Task: estimate the BLYP result for Ce6Si4S17 (P-1).
Answer: spin moment of cerium 1.02 μB